| compound | space group | theory | γ [mJ/(mol K²)] |
|---|---|---|---|
| Pt4NiAl4Co | Amm2 | PBEsol+DMFT | 23.79 |